Simulation summary

According to r2SCAN meta-GGA, Sc2Zr2N3 in C2/m, #12 has a R at λ = 450 nm of 44 %, a R at λ = 550 nm of 45 %, a R at λ = 633 nm of 51 % and a R at λ = 650 nm of 51 %.
According to r2SCAN+rVV10, HgH in Fddd, #70 has a R at λ = 450 nm of 47 %, a R at λ = 550 nm of 47 %, a R at λ = 633 nm of 46 % and a R at λ = 650 nm of 46 %.
At the r2SCAN meta-GGA level, LaRhPd2Al4 in R-3m, #166 shows a R at λ = 450 nm of 40 %, a R at λ = 550 nm of 49 %, a R at λ = 633 nm of 54 % and a R at λ = 650 nm of 55 %.
According to r2SCAN meta-GGA, Ca5AuZn2 in I4/mcm, #140 has a R at λ = 450 nm of 71 %, a R at λ = 550 nm of 69 %, a R at λ = 633 nm of 69 % and a R at λ = 650 nm of 70 %.
At the r2SCAN meta-GGA level, La3ZrN4 in Cmmm, #65 shows a R at λ = 450 nm of 24 %, a R at λ = 550 nm of 22 %, a R at λ = 633 nm of 18 % and a R at λ = 650 nm of 18 %.
According to r2SCAN meta-GGA, Ca2Ru2Si2B in C2/m, #12 has a R at λ = 450 nm of 45 %, a R at λ = 550 nm of 40 %, a R at λ = 633 nm of 45 % and a R at λ = 650 nm of 45 %.
At the r2SCAN meta-GGA level, Ca2AgZn4Si3 in P-4m2, #115 shows a R at λ = 450 nm of 52 %, a R at λ = 550 nm of 46 %, a R at λ = 633 nm of 42 % and a R at λ = 650 nm of 42 %.
According to r2SCAN meta-GGA, SrY3Co in Pm-3m, #221 has a R at λ = 450 nm of 56 %, a R at λ = 550 nm of 52 %, a R at λ = 633 nm of 56 % and a R at λ = 650 nm of 58 %.
At the r2SCAN meta-GGA level, inverse Heusler Fe2CoGa shows a R at λ = 450 nm of 55 %, a R at λ = 550 nm of 61 %, a R at λ = 633 nm of 59 % and a R at λ = 650 nm of 59 %.
According to r2SCAN meta-GGA, Sc2Ni2Al in Immm has a R at λ = 450 nm of 49 %, a R at λ = 550 nm of 47 %, a R at λ = 633 nm of 51 % and a R at λ = 650 nm of 52 %.
According to r2SCAN meta-GGA, SrPt6Ga4 in P-6m2, #187 has a R at λ = 450 nm of 54 %, a R at λ = 550 nm of 54 %, a R at λ = 633 nm of 56 % and a R at λ = 650 nm of 57 %.
At the r2SCAN meta-GGA level, Y3Al2Sn2 in Immm shows a R at λ = 450 nm of 46 %, a R at λ = 550 nm of 52 %, a R at λ = 633 nm of 50 % and a R at λ = 650 nm of 49 %.
At the r2SCAN meta-GGA level, Mg3Au2Bi in P4/mmm, #123 shows a R at λ = 450 nm of 82 %, a R at λ = 550 nm of 80 %, a R at λ = 633 nm of 83 % and a R at λ = 650 nm of 84 %.
According to r2SCAN meta-GGA, ErNiSi2 in Cmcm, #63 has a R at λ = 450 nm of 46 %, a R at λ = 550 nm of 50 %, a R at λ = 633 nm of 47 % and a R at λ = 650 nm of 46 %.
At the r2SCAN meta-GGA level, Ca2B5 in C2/c shows a R at λ = 450 nm of 35 %, a R at λ = 550 nm of 37 %, a R at λ = 633 nm of 37 % and a R at λ = 650 nm of 36 %.
At the r2SCAN meta-GGA level, Sc4BCl6 in Pbam, #55 shows a R at λ = 450 nm of 12 %, a R at λ = 550 nm of 21 %, a R at λ = 633 nm of 29 % and a R at λ = 650 nm of 28 %.
At the r2SCAN meta-GGA level, MnFeCoSb in F-43m shows a R at λ = 450 nm of 54 %, a R at λ = 550 nm of 52 %, a R at λ = 633 nm of 43 % and a R at λ = 650 nm of 42 %.
At the r2SCAN meta-GGA level, TiRu3Be8 in P3m1, #156 shows a R at λ = 450 nm of 58 %, a R at λ = 550 nm of 59 %, a R at λ = 633 nm of 59 % and a R at λ = 650 nm of 58 %.
At the r2SCAN meta-GGA level, Fe7Ni2 in P-3m1, #164 shows a R at λ = 450 nm of 54 %, a R at λ = 550 nm of 59 %, a R at λ = 633 nm of 62 % and a R at λ = 650 nm of 63 %.
According to r2SCAN meta-GGA, CaMgPd2Ge2 in P-3m1 has a R at λ = 450 nm of 30 %, a R at λ = 550 nm of 65 %, a R at λ = 633 nm of 72 % and a R at λ = 650 nm of 72 %.
At the r2SCAN meta-GGA level, mooihoekite Cu9Fe9S16 shows a R at λ = 450 nm of 41 %, a R at λ = 550 nm of 49 %, a R at λ = 633 nm of 46 % and a R at λ = 650 nm of 46 %.
At the r2SCAN meta-GGA level, Ca2NiCuGa in Imm2, #44 shows a R at λ = 450 nm of 56 %, a R at λ = 550 nm of 60 %, a R at λ = 633 nm of 58 % and a R at λ = 650 nm of 58 %.
According to r2SCAN meta-GGA, Sc2Cu2Ga in Immm, #71 has a R at λ = 450 nm of 42 %, a R at λ = 550 nm of 53 %, a R at λ = 633 nm of 62 % and a R at λ = 650 nm of 63 %.
At the r2SCAN meta-GGA level, Cu3Ag in P21/m, #11 shows a R at λ = 450 nm of 59 %, a R at λ = 550 nm of 69 %, a R at λ = 633 nm of 74 % and a R at λ = 650 nm of 77 %.